CsCl-type CuSc by r2SCAN+D3 => volume of the conventional unit cell (Z = 1) 33.12 Å³
Sc2GeSe (Pmmn) by DFT-r2SCAN => volume of the conventional unit cell (Z = 2) 167.4 Å³
TiO2 (P3221) by PET-OMat-S (machine-learned potential) => volume of the conventional unit cell (Z = 3) 182.1 Å³
Mn2STe (P3m1) by DFT-PBEsol (remark: not the ground state) => volume of the conventional unit cell 100.3 Å³, number of formula units Z 1
SnZnMgO4 (Cm) by DFT-r2SCAN (remark: doubtful: two programs disagree under PBEsol) => volume of the conventional unit cell (Z = 2) 177.6 Å³
InAgAu2 (I-4m2) by DFT-r2SCAN => volume of the conventional unit cell 146.8 Å³, number of atoms in the cell 8
SnZrSiO6 (Imma) by r2SCAN+rVV10 => volume of the conventional unit cell 805.0 Å³, number of atoms in the cell 72, volume per atom 11.18 Å³
Sn2GeSiS8 (Cmm2) by DFT (LDA) => volume of the conventional unit cell (24 atoms) 487.5 Å³